La3Mg (space group Imm2) by r²SCAN -> cohesive energy Ec 3.41 eV per atom, crystal density 5.34 g/cc